Simulation summary

Formula, Symmetry, Functional, Result
C20H18O8, P-1, r2SCAN+rVV10, ⟨q_Bader⟩(C) 0.33 e; ⟨q_Bader⟩(H) 0.16 e; ⟨q_Bader⟩(O) -1.18 e
InSnSb, R3m, r2SCAN+rVV10, ⟨q_Bader⟩(In) 0.31 e; ⟨q_Bader⟩(Sn) 0.19 e; ⟨q_Bader⟩(Sb) -0.50 e
Ba2Ga2Sr, P-3m1, r2SCAN meta-GGA, ⟨q_Bader⟩(Ba) 0.99 e; ⟨q_Bader⟩(Sr) 1.16 e; ⟨q_Bader⟩(Ga) -1.56 e
FeC6N6H4, P2_1/c, r2SCAN+rVV10, ⟨q_Bader⟩(Fe) 1.06 e; ⟨q_Bader⟩(C) 0.94 e; ⟨q_Bader⟩(N) -1.52 e; ⟨q_Bader⟩(H) 0.61 e
Nb4Ta4Tc, I4/mmm, r2SCAN meta-GGA, ⟨q_Bader⟩(Ta) 0.20 e; ⟨q_Bader⟩(Nb) 0.09 e; ⟨q_Bader⟩(Tc) -1.16 e
As3Sr3Zn, Cmce, r2SCAN+rVV10, ⟨q_Bader⟩(Sr) 1.42 e; ⟨q_Bader⟩(Zn) 0.31 e; ⟨q_Bader⟩(As) -1.52 e
FeSc2PuO8, Cmmm, r2SCAN+U, ⟨q_Bader⟩(Fe) 1.97 e; ⟨q_Bader⟩(Sc) 2.12 e; ⟨q_Bader⟩(Pu) 2.80 e; ⟨q_Bader⟩(O) -1.13 e
Ba2Au2P, C2/m, r2SCAN+rVV10, ⟨q_Bader⟩(Ba) 1.33 e; ⟨q_Bader⟩(Au) -0.83 e; ⟨q_Bader⟩(P) -0.99 e
Ba2Mg16In, R3m, r2SCAN meta-GGA, ⟨q_Bader⟩(Ba) 1.06 e; ⟨q_Bader⟩(In) -2.13 e
RbTbS2, R-3m, r2SCAN+rVV10, ⟨q_Bader⟩(Rb) 0.80 e; ⟨q_Bader⟩(Tb) 1.96 e; ⟨q_Bader⟩(S) -1.38 e
Au5Cu6Mn, Immm, r2SCAN meta-GGA, ⟨q_Bader⟩(Mn) 0.89 e; ⟨q_Bader⟩(Cu) 0.25 e; ⟨q_Bader⟩(Au) -0.47 e
AsCa2Pd, P2_1/m, r2SCAN meta-GGA, ⟨q_Bader⟩(Ca) 1.37 e; ⟨q_Bader⟩(Pd) -1.25 e; ⟨q_Bader⟩(As) -1.49 e
Ba4CuZn3, Pmm2, r2SCAN meta-GGA, ⟨q_Bader⟩(Ba) 0.98 e; ⟨q_Bader⟩(Cu) -1.05 e; ⟨q_Bader⟩(Zn) -0.95 e
AsGe2Pd8, C2/m, r2SCAN meta-GGA, ⟨q_Bader⟩(Pd) -0.15 e; ⟨q_Bader⟩(Ge) 0.52 e; ⟨q_Bader⟩(As) 0.16 e
Ga2In2Sr, I4/mmm, r2SCAN meta-GGA, ⟨q_Bader⟩(Sr) 1.42 e; ⟨q_Bader⟩(In) -0.37 e; ⟨q_Bader⟩(Ga) -0.34 e
Ca5Mg, P4/mmm, r2SCAN meta-GGA, ⟨q_Bader⟩(Ca) 0.39 e; ⟨q_Bader⟩(Mg) -1.94 e